Simulation summary

- As3PSe6 (Pm): r2SCAN+D3(BJ) unit cell volume (10 atoms) 235.9 Å³, volume per atom 23.59 Å³
- La3TeS2 (P-3m1): hybrid DFT (HSE06) unit cell volume (Z = 1) 166.7 Å³
- CdIn2SiO6 (R3): DFT-PBEsol unit cell volume (hexagonal axes) 343.3 Å³, number of formula units Z 3, volume per atom 11.44 Å³
- Zr3Sn (Fm-3m): DFT (r2SCAN) unit cell volume 354.0 Å³, number of atoms in the cell 16, volume per atom 22.12 Å³
- Sc3Sn (Pm-3m): DFT (r2SCAN) unit cell volume (Z = 1) 91.68 Å³, volume per atom 22.92 Å³
- C8H6S2 (P21/c): HSE06+D3 unit cell volume 383.5 Å³, number of formula units Z 2
- Sc5Pt4Li (P4/mmm): DFT (r2SCAN) unit cell volume (10 atoms) 183.0 Å³
- ScV2B6 (P63/mmc): DFT (r2SCAN) unit cell volume (18 atoms) 151.2 Å³
- Pb2CoZnS4 (P4/mmm): PET-OMat-S (machine-learned potential) unit cell volume (Z = 1) 204.7 Å³
- Ag5Fe4Ga3Se12 (P1): DFT (r2SCAN) unit cell volume (Z = 2) 1165 Å³
- Cs3AuCN2 (Pmmm): r2SCAN+rVV10 unit cell volume 209.4 Å³, number of formula units Z 1
- KLaYMnO5 (Imm2): DFT-PBEsol unit cell volume (Z = 2) 253.9 Å³, volume per atom 14.11 Å³